## yttrium oxyselenide (#194)
r²SCAN results
ε∞: 5.08
ε_ion: 8.12
real part of the refractive index: 2.25
birefringence δ: 0.001
sub-bandgap reflectance: 0.149
electronic polarizability: 11.9 Å³ per formula unit

## NaPdZr2F11 (#12)
r2SCAN and HSE06 results
remark: has imaginary modes
ε∞: 2.24
real part of the refractive index: 1.50
birefringence δ: 0.017
sub-bandgap reflectance: 0.040
electronic polarizability: 15.7 Å³ per formula unit
highest infrared-active longitudinal optical mode frequency: 673 cm^-1

## WMo2Te4Se2 (#156)
HSE06 results
ε∞: 13.2
real part of the refractive index: 3.63
birefringence δ: 1.571
sub-bandgap reflectance: 0.322
electronic polarizability: 42.4 Å³ per formula unit

## Bi2Te2S (#160)
HSE06 results
ε∞: 18.7
real part of the refractive index: 4.32
birefringence δ: 1.062
sub-bandgap reflectance: 0.390
electronic polarizability: 32.4 Å³ per formula unit

## Mo2Se3S (P3m1)
HSE06 results
ε∞: 12.3
real part of the refractive index: 3.51
birefringence δ: 1.426
sub-bandgap reflectance: 0.310
electronic polarizability: 22.6 Å³ per formula unit

## LiP5 (#33)
HSE06 results
ε∞: 8.86
real part of the refractive index: 2.98
birefringence δ: 0.218
sub-bandgap reflectance: 0.247
electronic polarizability: 20.0 Å³ per formula unit

## lanthanum(III) oxide (#167)
r²SCAN results
ε∞: 4.20
ε_ion: 17.4
real part of the refractive index: 2.05
birefringence δ: 0.042
sub-bandgap reflectance: 0.118
electronic polarizability: 10.9 Å³ per formula unit
observed: La2O3 (P-3m1): electronic permittivity 4 (refractive index squared); La2O3 (phase not stated): refractive index 1.88 (at 525 nm, approximate, for 500-550 nm)

## SrHf4(AsO4)6 (#148)
HSE06 results
ε∞: 2.85
real part of the refractive index: 1.69
birefringence δ: 0.004
sub-bandgap reflectance: 0.066
electronic polarizability: 50.3 Å³ per formula unit